{"compound": "Sr3SeS2", "space_group": "P-3m1", "method": "r2SCAN meta-GGA", "unit cell volume (6 atoms) [Å³]": 171.9}
{"compound": "CoMnSe3", "space_group": "P1", "method": "r2SCAN+rVV10", "volume of the unit cell [Å³]": 1484, "number of atoms in the cell": 80}